Calculated properties

CdSO4 (112) [Cmcm], O termination above O and O
functional: r²SCAN
energy of occupied surface states above the valence band maximum: 0.14 eV
azimuthally averaged tensile surface stress: 0.4 N/m

CoSF (001) [P2/m], a half-occupied layer of F termination above a half-occupied layer of Co, a half-occupied layer of F and S
functional: r²SCAN
energy of occupied surface states above the valence band maximum: 0.17 eV
azimuthally averaged tensile surface stress: 1.0 N/m